Simulation summary

tetragonal IrMnRhTa (space group I-4m2); TM; total magnetic moment per atom 0.00 μB/atom
tetragonal Co₉FeV₂ (space group P4/mmm); r2SCAN; total magnetic moment per atom 1.04 μB/atom